Within r²SCAN+rVV10, F-43m CdS(100) on I4/mmm BaO2(001) is found to have a work of separation of 0.46 J/m², a shortest distance across of 2.41 Å and an interface dipole of 0.83 eV.

an In(101) (I4/mmm)/Mo3B2(100) (P4/mbm) junction was studied in r²SCAN+rVV10, where its work of separation equals 3.21 J/m², its shortest distance across equals 2.59 Å and its contact potential equals 0.163 eV.

Within r²SCAN+rVV10, Fm-3m Ag(100) on P63mc BeO(11-20), fit 2 (remark: this method failed a lab check: work of separation) is found to have a work of separation of 0.498 J/m².

Within r²SCAN+rVV10, the interface between CuZn(110) and ZrN(110) (rock salt type) is found to have a work of separation of 2.71 J/m², a work of adhesion (at most twice the metal's surface energy) of 2.71 J/m², a contact angle of 47.5 degrees and a spacing of 2.30 Å.

Within r²SCAN+rVV10, an AlGaN2(010) (Pmc21) [wurtzite (10-10)]/ZnO(10-10) (P63mc) junction is found to have a work of separation of 3.26 J/m², a shortest distance across of 1.92 Å and an interface dipole of 0.0838 eV.

Within r²SCAN+rVV10, a HfSiO4(110) (I41/amd)/Mg2SiO4(100) (Pnma) junction is found to have a work of separation of 0.671 J/m², a shortest distance across of 1.98 Å and an interface dipole of 0.0546 eV.

a Si(100) (Fd-3m)/KLaO2(10-14) (R-3m) junction was studied in r²SCAN+rVV10, where its work of separation equals 1.74 J/m², its shortest distance across equals 1.76 Å and its interface dipole equals 4.60 eV.

a NiB(010) (Cmcm)/NbN(100) (Fm-3m) junction was studied in r²SCAN+rVV10, where its work of separation equals 2.08 J/m², its shortest distance across equals 2.02 Å and its contact potential equals 1.89 eV.

a W(100) (Pm-3n)/W5Si3(100) (I4/mcm) junction was studied in r²SCAN+rVV10, where its work of separation equals 4.05 J/m², its shortest distance across equals 2.38 Å and its contact potential equals -0.07 eV.

Within r²SCAN+rVV10, a LaSb(100) (Fm-3m)/ZrN(100) (Fm-3m) junction is found to have a work of separation of 1.37 J/m², a shortest distance across of 2.84 Å and a contact potential of 1.69 eV.

Within r²SCAN+rVV10, a W(100) (Im-3m)/NbN(100) (Fm-3m) junction is found to have a work of separation of 6.63 J/m², a shortest distance across of 2.11 Å and a contact potential of 0.943 eV.

P4/mmm MnPt(101) on R3m MoS2(0001) was studied in r²SCAN+rVV10 (remark: this method failed a lab check: work of separation), where its work of separation equals 0.97 J/m².